- Zn3Mn3O8 in C2/m: r²SCAN+U mean Bader charge (Zn) 1.35 e, mean Bader charge (Mn) 1.89 e, mean Bader charge (O) -1.22 e
- monoclinic YLa5N4 in C2/m: DFT-r2SCAN hydrostatic bulk modulus 66.2 GPa
- rhombohedral Al8TaSc3 in R3m: DFT-r2SCAN plasma frequency 2.64 eV, rms Fermi velocity 3.51 ×10⁵ m/s, resistivity times mean free path 25.7 ×10⁻¹⁶ Ω m², lowest plasma frequency 2.06 eV, highest plasma frequency 2.88 eV, resistivity times mean free path along best axis 21.6 ×10⁻¹⁶ Ω m²
- InAs/In0.25Al0.75As0.5625Sb0.4375 heterojunction, coherently strained to (001)-oriented In0.75Al0.25As: HSE06 with spin–orbit coupling hole barrier from the first layer into the second 0.0397 eV, computed first layer's gap 0.316 eV
- monoclinic AmBa2K3O6 in C2/m: DFT-r2SCAN computed band gap 1.30 eV
- rhombohedral Mn3CrP6O24 in R3: r²SCAN+U electron mass (in the ab plane) 5.4 m_e, electron mass (along c) 4.9 m_e
- Ir2TiSn in I4/mmm: DFT-r2SCAN mean Bader basin volume (Ir) 19.5 Å³, mean Bader basin volume (Ti) 9.2 Å³, mean Bader basin volume (Sn) 14.7 Å³
- Pd2AgBi in Fm-3m: DFT-r2SCAN interband ε2 (0.5 eV) 29, interband ε2 (0.75 eV) 38, interband ε2 (1 eV) 21, interband ε2 (1.25 eV) 15, interband ε2 (1.5 eV) 12, interband ε2 (2 eV) 10
- tetragonal Pb2SnO4 (lead-tin yellow type I) in I4/mmm, pressurized to 3 GPa: AM05 electron effective mass 0.40 m_e
- monoclinic SnLaF5 in C2/c: r²SCAN shifted to the HSE06 gap refractive index at long wavelengths 1.55, electronic permittivity 2.42, refractive index at 589 nm 1.58, birefringence at long wavelengths 0.052, birefringence at 589 nm 0.059, Abbe number 33
- K2PbBeBr6 in R3: r²SCAN shifted to the HSE06 gap with spin–orbit coupling refractive index at long wavelengths 1.79, electronic permittivity 3.20, refractive index at 589 nm 1.84, birefringence at long wavelengths 0.073, birefringence at 589 nm 0.084, Abbe number 19
- Cs2TlPu3O12 in C2/m: DFT-r2SCAN energy above hull 35 meV/atom, cohesive energy 4.91 eV/atom, density 7.17 g/cm³, formation energy with spin-orbit coupling -2.353 eV/atom